PBEsol+DMFT run on Sn5V3Ge (space group C2, No. 5) finished: γ = 44.109 mJ/(mol K²)
PBEsol+DMFT run on Co3Ru (space group P-3m1, No. 164) finished: γ = 57.40 mJ/(mol K²)
r2SCAN, harmonic run on AlB2-type ScB2 (space group P6/mmm) finished: vibrational contribution to the entropy at 298 K using the r²SCAN functional = 33.3 J/(mol K), r2SCAN frequency of the highest-lying Γ phonon before the LO-TO correction = 760 1/cm, r2SCAN most negative phonon frequency (0 if no imaginary modes) = 0 1/cm, frequency of the lowest-lying optic mode at the Brillouin-zone centre (r²SCAN, imaginary taken as negative) = 419 1/cm, ⟨ω_ph⟩ (r2SCAN) = 488 1/cm, DFT-r2SCAN zero point energy = 90.8 meV atom⁻¹
DFT (r2SCAN) run on PdOsLu2 (space group P4/mmm, No. 123) finished: ΔE_hull = 0.0 meV atom⁻¹, cohesive energy E_c = 5.91 eV/atom, density of states at the Fermi level = 0.26 per eV per atom, band-structure Sommerfeld coefficient γ_band = 2.48 mJ/(mol K²), ρ = 14.11 g/cm³, E_form (SOC) = -0.691 eV/atom
PBEsol+DMFT run on Ni2B (space group I4/mcm) finished: γ = 5.571 mJ/(mol K²)
PBEsol+DMFT at 600 K with a fixed double counting run on Ti5NbC5 (space group C2/m) finished: minimum of the magnetic-ion character at the VBM and at the CBM (DMFT, 0 if gapless or if the gap is set by a wide band) = 0.00 %, electronic heat capacity coefficient by DMFT = 10.35 mJ/(mol K²)
DFT (r2SCAN) run on Ga3Ag2 (space group Fdd2, No. 43) finished: ΔE_hull = 111 meV atom⁻¹, cohesive energy E_c = 2.75 eV/atom, density of states at the Fermi level = 0.30 per eV per atom, band-structure Sommerfeld coefficient γ_band = 3.50 mJ/(mol K²), ρ = 7.84 g/cm³
r2SCAN+U run on brownmillerite-type FeMnCa2O5 finished: S_vib at 50 K = 8.1 J/(mol K), S_vib at 100 K = 39.6 J/(mol K), S_vib at 200 K = 114.3 J/(mol K), S_vib at 298 K = 179.1 J/(mol K), S_vib at 600 K = 316.8 J/(mol K), S_vib at 1000 K = 426.6 J/(mol K)
PBEsol+DMFT run on Mo2RuNi (space group P4/mmm) finished: γ = 7.964 mJ/(mol K²)
DFT (r2SCAN) run on ordered RhZn2Ge0.5Si0.5 (space group P-6m2, No. 187) finished: ΔE_hull = 40 meV atom⁻¹, cohesive energy E_c = 3.54 eV/atom, density of states at the Fermi level = 0.17 per eV per atom, band-structure Sommerfeld coefficient γ_band = 1.64 mJ/(mol K²), ρ = 7.97 g/cm³
r2SCAN+U run on NpAgTl2Br8 (space group P2/m, No. 10) finished: ΔE_hull = 81 meV atom⁻¹, density of states at the Fermi level = 0.50 per eV per atom, band-structure Sommerfeld coefficient γ_band = 14.0 mJ/(mol K²), ρ = 5.41 g/cm³, total DOS at the Fermi energy calculated with SOC = 0.52 per eV per atom
DFT-PBEsol run on BaCaW2O8 (space group I-4) finished: average high-frequency dielectric constant = 3.748, linear CTE α_avg (300 K) = 14.15 10⁻⁶/K, Grüneisen γ(300 K) = 1.343, heat capacity C_p at room temperature = 235.3 J/(mol K), entropy at 298.15 K = 295.6 J/(mol K), directionally averaged long-wavelength refractive index = 1.936